First-principles data

## hexagonal ScTiFe$_3$Ge (P6$_3$mc)
DFT-r2SCAN results
cell volume V: 170.0 Å³
number of atoms in the cell: 12

## trigonal BaYCu$_2$Pb$_2$ (P-3m1)
AM05 results
cell volume V: 154.0 Å³
number of formula units Z: 1
volume per atom: 25.67 Å³

## Tl2WBr6 (Fm-3m, no. 225)
DFT-HSE06 results
cell volume V (36 atoms): 1139 Å³

## rhombohedral Fr$_2$KGa$_3$F$_{12}$ (R-3m)
DFT-r2SCAN results
cell volume V (hexagonal axes, Z = 3): 896.9 Å³